Calculated properties

compound	symmetry	method	result
Bi2RbF8	#12	r2SCAN meta-GGA	n(F 2p) per atom summed over filled states 5.6; barycentre of the filled part of the F 2p band referenced to the Fermi energy -2.88 eV
Al4AuLaGe2	#166	r2SCAN meta-GGA	n(La 5d) per atom summed over filled states 2.1; barycentre of the filled part of the La 5d band referenced to the Fermi energy -2.85 eV; n(La 4f) per atom summed over filled states 0.2; barycentre of the filled part of the La 4f band referenced to the Fermi energy -1.93 eV; n(Au 5d) per atom summed over filled states 9.5; barycentre of the filled part of the Au 5d band referenced to the Fermi energy -6.80 eV